DFT results

| compound | symmetry | system | method | remark | result | experiment |
|---|---|---|---|---|---|---|
| silver aluminate | I-42d | - | r2SCAN | - | lowest optical-branch frequency at the BZ center (negative for an imaginary mode) 59.60 cm^-1 | - |
| a-Se₀.₄₄₄₄Ge₀.₂₂₂₂Sb₀.₂₂₂₂Te₀.₁₁₁₁ | - | - | r²SCAN+rVV10 | a learned potential made the glass | vibrational specific heat (harmonic, T = 500 K) 0.266 kJ/(kg K); vibrational specific heat (harmonic, T = 600 K) 0.267 kJ/(kg K) | - |
| In | I4/mmm | - | revPBE | - | elastic stiffness coefficient c33 35.2 GPa; elastic stiffness coefficient c44 5.1 GPa; elastic stiffness coefficient c66 2.8 GPa | C33 = 45.1 GPa (tetragonal, single crystal), C44 = 6.51 GPa (tetragonal, single crystal, 300 K, adiabatic), C66 = 12.2 GPa (single crystal, 293 K) |
| C₁₈H₁₂Cl₂N₂O₄ | P-1 | - | r²SCAN+rVV10 | - | avg. Bader vol. (C) 9.4 Å³; avg. Bader vol. (H) 4.9 Å³; avg. Bader vol. (O) 15.9 Å³; avg. Bader vol. (N) 12.1 Å³; avg. Bader vol. (Cl) 27.6 Å³ | - |
| BaGd₂O₅Pd | P4/mbm | - | r2SCAN | - | computed electronic band gap 2.54 eV | - |
| bulk Janus 3R-molybdenum sulfide selenide | - | - | r²SCAN and r²SCAN+rVV10 | signs depend on the cell's orientation | ionic contribution to the electro-optic coefficient r33 0.55 pm/V; ionic contribution to the electro-optic coefficient r51 0.07 pm/V; ionic contribution to the electro-optic coefficient r13 0.07 pm/V; ionic contribution to the electro-optic coefficient r22 0.10 pm/V | - |
| CsTe₂Y | R-3m | - | r²SCAN+rVV10 | - | energy above the hull (EAH) 0.0 meV per atom; cohesive energy Ec 4.20 eV atom⁻¹; mass density 5.09 g cm⁻³; heat of formation with spin-orbit effects included -1.664 eV atom⁻¹ | - |
| O₆SnSr₄ | R-3c | - | HSE06 | - | computed largest spacing between adjacent energy levels near the Fermi level 4.690 eV; computed energy of the lowest unoccupied state relative to the highest occupied state 4.690 eV | - |
| CdHgMgS₃ | Imm2 | - | r2SCAN | - | reciprocal of the direction-averaged inverse hole effective mass 0.414 m_e | - |
| BaPb₄S₆Sn | C2/m | - | PBEsol | doubtful | mean electronic dielectric constant ε∞ 14.42; long-wavelength index of refraction (isotropic average) 3.797 | - |
| beryllium sulfide | R-3m | - | PBEsol+D3(BJ) | - | max. Γ phonon freq. (computed cell) 694.2 cm^-1 | - |
| Ga₅HfZn₂ | C2/m | - | r2SCAN | - | L* (CIELAB colour) 85; a* coordinate in CIELAB color space 0.00; colour coordinate b* -2; colour coordinate C* (CIELAB) 2 | - |
| CdHgO₂ | R-3m | point defect N_O | r²SCAN with HSE06 band edges | - | E(0/1-) - E_VBM 1.65 eV; E_CBM - E(0/1-) 0.27 eV | - |
| AgLaMg | P-62m | - | r2SCAN | - | ρλ product along the least favorable axis 21.8 ×10⁻¹⁶ Ω m² | - |
| RhIrO4 | Cmmm | - | r2SCAN | - | average volume per atom 10.5 Å^3/atom | - |
| B₁₈Co₆₉Zr₁₃ amorphous alloy | - | - | r2SCAN | a learned potential made the glass | ρ 8.030 g cm⁻³; formation energy per atom -0.084 eV atom⁻¹ | - |
| potassium gallium hydride | Pnma | - | HSE06 | - | computed min. direct gap 6.36 eV | - |
| GaBNP | P3m1 | at 2 GPa | r2SCAN | - | volumetric change -1.135 % | - |
| SnSb4Se7 | P-3m1 | - | TASK | - | me* 0.22 m_e | - |
| Pb₅S₃Te₂ | I-4m2 | - | MACE-MPA-0 (machine-learned potential) | - | formation enthalpy -0.31 eV atom⁻¹ | - |
| C₂H₂N₆ | P2₁/c | - | r²SCAN+rVV10 | - | formation enthalpy 0.28 eV atom⁻¹ | - |
| Au2AlFeO4 | R-3m | - | PBEsol | - | computed electronic band gap 0.00 eV | - |
| Al₂Ti | Cmmm | - | r2SCAN | - | plasma frequency ωp 3.44 eV; rms band velocity at the Fermi level 4.44 ×10⁵ m/s; product of resistivity and mean free path 19.9 ×10⁻¹⁶ Ω m²; ħω_p,min 2.92 eV; maximum plasma energy ħω_p 3.97 eV; resistivity × MFP along the best axis 15.7 ×10⁻¹⁶ Ω m² | - |
| Ta3CrAl2C2 | P3m1 | - | r2SCAN | - | occupation n_5d per Ta atom 3.9; Ta 5d-band center vs. EF (occupied states) -3.50 eV; occupation n_3d per Cr atom 5.0; Cr 3d-band center vs. EF (occupied states) -2.45 eV; occupation n_3p per Al atom 2.2; Al 3p-band center vs. EF (occupied states) -3.40 eV | - |
| F₆PdTa | Fm-3m | - | PBEsol | - | elastic stiffness coefficient c11 34.17 GPa; elastic stiffness coefficient c12 37.18 GPa; elastic stiffness coefficient c44 2.03 GPa | - |
| Cd₂SeTe₅Zn₄ | P3m1 | neutral point defect Cdᵢ, 36-site supercell | HSE06 | - | computed largest spacing between adjacent energy levels near the Fermi level 0.677 eV; computed energy of the lowest unoccupied state relative to the highest occupied state 0.423 eV | - |
| NbS₂Se₂Sn | C2/m | nanosheet, number of layers: 2 | r²SCAN+D3(BJ) | - | cleavage energy 0.35 J m-2 | - |
| MnO₈PaSi₂ | I-4m2 | - | r²SCAN+U | - | net magnetic moment μ 0.33 μB/atom | - |
| Pd₈PtTe₂ | C2/m | - | r2SCAN | - | ρλ product along the least favorable axis 22.3 ×10⁻¹⁶ Ω m² | - |
| ScS₀.₂₃₃P₀.₇₆₇ | Fm-3m | substitutionally disordered alloy | r2SCAN | - | average volume per atom 18.5 Å^3/atom | - |
| Ba₂Cs₂NpO₆ | C2/m | - | r2SCAN | - | computed electronic band gap 2.24 eV | - |
| Pd₄Se | P-42₁c | - | r2SCAN | - | high-frequency edge of the phonon DOS 221 cm^-1; average phonon frequency ⟨ω⟩ 129 cm^-1; Debye temperature from the mean phonon frequency 248 K; maximum phonon gap width Δω_max 28 cm^-1; ZPE 24.0 meV per atom; constant-volume specific heat (Cv, 298 K) 0.238 kJ/(kg K) | - |